{"formula": "Cd2ZnSe2S", "sg": "Cmc2_1", "case": "point defect H_{i}", "xc": "r²SCAN+rVV10 with HSE06 band edges", "transition level ε(+/-) measured from the VBM [eV]": 1.62, "transition level ε(+/-) measured down from the CBM [eV]": 0.41}